Simulation summary

r2SCAN predicts that Fe2Pd3Pt (Cmmm) has a Drude plasma energy ħΩ_p of 5.14 eV, a vF,rms of 4.69 ×10⁵ m/s, a figure of merit ρ0λ of 11.2 ×10⁻¹⁶ Ω m², a lowest free-carrier plasma energy of 4.87 eV, a maximum plasma frequency of 5.62 eV and a ρλ along the most favorable axis of 9.90 ×10⁻¹⁶ Ω m².

r2SCAN predicts that AuCu3Zn6 (P21/m) has a ⟨V_Bader⟩(Cu) of 12.9 Å^3, a ⟨V_Bader⟩(Au) of 19.4 Å^3 and a ⟨V_Bader⟩(Zn) of 12.7 Å^3.